Simulation summary

TPSS run on MnIn in P4/mmm finished: conventional cell volume (Z = 1) = 34.25 Å³
PBE+D3(BJ) run on LuAgSSe in I41md finished: conventional cell volume = 348.5 Å³, number of atoms in the cell = 16
r2SCAN+U run on magnesium cobalt iron oxide MgCoFe4O8 in R3m finished: conventional cell volume (hexagonal axes, 42 atoms) = 446.9 Å³
PET-OMat-S (machine-learned potential) run on intermetallic PtNi3Al4 in I4/mmm finished: conventional cell volume (16 atoms) = 204.1 Å³, volume per atom = 12.75 Å³
DFT (PBE) run on intermetallic AuIn in P4/mmm finished: conventional cell volume = 42.61 Å³, number of formula units Z = 1
DFT (r2SCAN) run on intermetallic TaSn2 in Fddd finished: conventional cell volume = 1073 Å³, number of atoms in the cell = 48, volume per atom = 22.35 Å³
DFT (r2SCAN) run on LiMgO6ScTe in P1 finished: conventional cell volume (20 atoms) = 225.8 Å³
DFT (r2SCAN) run on calcium zinc oxide CaZn9O10 in Cm finished: conventional cell volume = 490.0 Å³, number of formula units Z = 2, volume per atom = 12.25 Å³
DFT (r2SCAN) run on hafnium cobalt nickel silicide HfCoNiSi2 in Cmme finished: conventional cell volume = 263.2 Å³, number of atoms in the cell = 20
DFT (PBEsol) run on lead nickel tungsten oxide Pb2NiWO6 in Fm-3m finished: conventional cell volume (Z = 4) = 492.1 Å³
DFT (r2SCAN) run on PSY2 in R-3m finished: conventional cell volume (hexagonal axes) = 265.0 Å³, number of atoms in the cell = 12
DFT (PBEsol) run on intermetallic Sr6Pt2Au in P-31m finished: conventional cell volume (Z = 1) = 335.8 Å³
DFT (PBEsol) run on Ag3AuGeSb3 in P4/mmm finished: conventional cell volume (8 atoms) = 175.9 Å³
MACE-MPA-0 (machine-learned potential) run on AuFeI4 in I-4 (remark: not the ground state) finished: conventional cell volume (Z = 2) = 523.8 Å³
PET-OMAD-S (machine-learned potential) run on La2SbP in P4/mmm finished: conventional cell volume (4 atoms) = 122.7 Å³
DFT (r2SCAN) run on yttrium nickel antimonide Y5Ni2Sb in I4/mcm finished: conventional cell volume (Z = 4) = 782.1 Å³
DFT (r2SCAN) run on B6C6Na5 in P-31m finished: conventional cell volume (Z = 1) = 168.8 Å³
DFT (r2SCAN) run on intermetallic Ba3Zn9Ga2 in Immm finished: conventional cell volume = 660.2 Å³, number of atoms in the cell = 28
DFT (PBEsol) run on potassium lithium antimonide KLi2Sb in R3m finished: conventional cell volume (hexagonal axes) = 356.7 Å³, number of formula units Z = 3
DFT (r2SCAN) run on Ag2Sn3PbAs6 in P1 finished: conventional cell volume (Z = 1) = 339.2 Å³, volume per atom = 28.27 Å³
DFT (r2SCAN) run on Au2HgS2Se2Si in C2 finished: conventional cell volume (Z = 2) = 383.4 Å³, volume per atom = 23.96 Å³
DFT (r2SCAN) run on Ge2O6Sn in C2/c finished: conventional cell volume (Z = 4) = 478.4 Å³
r2SCAN+U run on nickel iron vanadium oxide NiFeVO4 in Pnma finished: conventional cell volume = 296.5 Å³, number of atoms in the cell = 28
DFT (PBEsol) run on half-Heusler BiLuNi finished: conventional cell volume = 250.6 Å³, number of formula units Z = 4, volume per atom = 20.88 Å³